First-principles data

| Compound | Symmetry | Method | Remark | Result |
|---|---|---|---|---|
| Fe5O8 | C2/m | r2SCAN meta-GGA | - | unit cell volume 258.7 Å³; number of formula units Z 2 |
| CaZnGeAs2 | P-6m2 | DFT-LDA | - | unit cell volume 230.2 Å³; number of atoms in the cell 10 |
| Cs$_{5}$GdTe$_{4}$ | I$\bar{4}$ | DFT (PBE) | - | unit cell volume 1286 Å³; number of atoms in the cell 20 |
| Co$_{3}$NiFe$_{4}$ | Im$\bar{3}$m | DFT (PBEsol) | - | unit cell volume 175.7 Å³; number of formula units Z 2 |
| Hg2NI | P63/mmc | HSE06 hybrid DFT | - | unit cell volume (Z = 4) 455.5 Å³ |
| Mn2PbAl | P4/mmm | MACE-MPA-0 (machine-learned potential) | doubtful: it relaxed to a cell whose proportions differ from the given one's by over 8% | unit cell volume 70.23 Å³; number of atoms in the cell 4; volume per atom 17.56 Å³ |
| ScTi$_{9}$N$_{9}$ | P$\bar{1}$ | r2SCAN meta-GGA | - | unit cell volume 192.3 Å³; number of atoms in the cell 19 |
| Cs2CaZn2S4 | C2/m | HSE06 hybrid DFT | - | unit cell volume (Z = 2) 486.6 Å³ |
| Mg$_{2}$Cu$_{2}$Ga$_{3}$ | C2/m | SevenNet-l3i5 (machine-learned potential) | - | unit cell volume (Z = 2) 232.1 Å³; volume per atom 16.58 Å³ |
| Al$_{4}$Te$_{3}$SBr$_{4}$ | P1 | r²SCAN+rVV10 | - | unit cell volume (12 atoms) 379.7 Å³ |
| RePt$_{2}$ | Immm | r2SCAN meta-GGA | - | unit cell volume (Z = 2) 89.04 Å³; volume per atom 14.84 Å³ |
| La2Pd3ZnSb4 | P-4m2 | DFT (PBEsol) | - | unit cell volume (Z = 1) 224.8 Å³ |